When alpha-Ga4GeO8 [C2/m] (+2% biaxial strain in the (010) plane, other dimensions held) is calculated with DFT-PBEsol, the computed smallest direct gap is 1.939 eV.
When Pt (platinum) is calculated with DFT-PBE, the bulk modulus is 250 GPa. In the lab, it shows a bulk modulus of 277 GPa (298 K).
We ran vdW-DF-cx on Ru4SbTe7 [Pm] and found that its magnetic moment is 0.0 μB per atom.
We ran DFT-r2SCAN on ThSi2-type barium digermanide and found that its formation energy is -0.6 eV per atom.
When Na$_{4}$AuTeO$_{6}$ [C2/m, no. 12] is calculated with DFT-r2SCAN, the volume is 13 Å³ per atom.
We ran DFT-r2SCAN on NaInW$_{2}$O$_{8}$ (sodium indium tungstate) [P2/c, no. 13] and found that its density is 7.10 g/cm³, its energy above competing phases is -31 meV/atom and its cohesive energy is 5.78 eV/atom. Measurements on NaInW2O8 (P2/c) find a density of 7.13 g/cm³.
When LiPbTb$_{3}$Te$_{3}$ [Pm$\bar{3}$m, no. 221] (temperature: 300) is calculated with DFT-r2SCAN, the Seebeck coefficient without doping at 300 K on which both models of scattering agree is 0 μV/K.
When GaAs grown at 550 °C (anion share 0.3) with Mg at a doping level of 10^19.5 cm⁻³ is calculated with r²SCAN, the log10 of the holes per cm³ is 19.50, the log10 of the compensating charge per cm³ is 16.63 and the supersaturation is 0.338 eV.
When Cs$_{3}$Mn$_{2}$F$_{9}$ [C2, no. 5] is calculated with r²SCAN+U+rVV10, the density is 4.44 g/cm³ and the energy above competing phases is 50 meV/atom.
When CaAl2Si2 [P-3m1] is calculated with DFT-PBEsol, the density of states within about 0.2 eV of the Fermi level is 0.147 states/eV per atom, the Drude plasma energy (mean over directions) is 2.397 eV, the Drude plasma energy (along c) is 1.867 eV, the resistivity times mean free path, ρλ (mean over directions) is 48.92 10⁻¹⁶ Ω m², the resistivity times mean free path, ρλ (in the basal plane) is 43.22 10⁻¹⁶ Ω m² and the resistivity times mean free path, ρλ (along c) is 66.47 10⁻¹⁶ Ω m².
When LiNbO3-type manganese titanate is calculated with r²SCANh, the band gap by r2SCANh is 2.67 eV and the excess of the least direct gap over the band gap by r2SCANh is 0.02 eV.
We ran DFT-PBEsol on LiMgHg$_{5}$ [P4/mmm, no. 123] and found that its density is 11.19 g/cm³ and its states at Fermi level is 0.32 per eV per atom.